First-principles data

We ran DFT (r2SCAN) on B4NbNi2 [Immm, No. 71] and found that its resistivity times mean free path along worst axis is 27.8 ×10⁻¹⁶ Ω m².
We ran DFT (r2SCAN) on Al2InY2 [P4/mbm, No. 127] and found that its resistivity times mean free path along worst axis is 23.3 ×10⁻¹⁶ Ω m².
When La3Pt4Zn2 [C2/m, No. 12] is calculated with DFT (r2SCAN), the resistivity times mean free path along worst axis is 28.2 ×10⁻¹⁶ Ω m².
We ran DFT (r2SCAN) on RuTa3V [C2/m, No. 12] and found that its resistivity times mean free path along worst axis is 18.1 ×10⁻¹⁶ Ω m².